TiRh4Zn2Mg (space group P4/mmm) by PBEsol → unit cell volume 109.5 Å³, number of formula units Z 1
AgPt2SbO4 (space group Immm) by PBEsol → unit cell volume (16 atoms) 208.6 Å³, volume per atom 13.03 Å³
ScHfTi2P2 (space group I4mm) by r²SCAN → unit cell volume 195.1 Å³, number of atoms in the cell 12
MoRu2Ni (space group P4/mmm) by MACE-MPA-0 (machine-learned potential) → unit cell volume (4 atoms) 53.97 Å³, volume per atom 13.49 Å³
Y3Rh2Sn (space group P4/mmm) by r²SCAN → unit cell volume (Z = 1) 133.1 Å³, volume per atom 22.18 Å³
CaZn2 (space group Imma) by revTPSS → unit cell volume 242.5 Å³, number of atoms in the cell 12
MgLa2HfO6 (space group R-3) by TPSS → unit cell volume (hexagonal axes, 30 atoms) 392.7 Å³, volume per atom 13.09 Å³
ZrB12 (zirconium dodecaboride) (space group Fm-3m) by vdW-DF3-opt2 → unit cell volume (52 atoms) 402.5 Å³